Calculated properties

DFT (PBEsol) run on Sc₂AgF₈ (C2/m, no. 12) finished: unit cell volume (Z = 2) = 277.7 Å³, volume per atom = 12.62 Å³
HSE06 hybrid DFT run on LiCu₃ZnSi₂S₇ (P1, no. 1) finished: unit cell volume = 256.5 Å³, number of atoms in the cell = 14
DFT-LDA run on Nb3Ir (Pm-3n) finished: unit cell volume = 131.1 Å³, number of atoms in the cell = 8
HSE06 hybrid DFT run on La₂Rh (R-3m, no. 166) (remark: doubtful: it relaxed to a cell whose proportions differ from the given one's by over 8%) finished: unit cell volume (hexagonal axes) = 296.2 Å³, number of formula units Z = 3
DFT (PBE) run on KF (Fm-3m) finished: unit cell volume = 159.3 Å³, number of formula units Z = 4
HSE06+D3 run on Cd₂Ga₂S₅ (P-3m1, no. 164) finished: unit cell volume = 193.1 Å³, number of formula units Z = 1
PET-OMat-S (machine-learned potential) run on Rh2O3(II)-type ferric oxide finished: unit cell volume (Z = 4) = 205.7 Å³
HSE06 hybrid DFT run on kyawthuite (bismuth antimonate) finished: unit cell volume (Z = 4) = 317.8 Å³
r2SCAN+rVV10 run on In₃SeS₄ (Cm, no. 8) finished: unit cell volume = 1194 Å³, number of formula units Z = 6
HSE06 hybrid DFT run on SnCd2Zn2Te5 (R3m) finished: unit cell volume (hexagonal axes, Z = 3) = 1035 Å³
r2SCAN meta-GGA run on titanium digermanide (I4/mmm, no. 139) finished: unit cell volume = 96.42 Å³, number of formula units Z = 2, volume per atom = 16.07 Å³
HSE06 hybrid DFT run on AgAu₃Cd₂O₈ (P-1, no. 2) finished: unit cell volume = 177.9 Å³, number of formula units Z = 1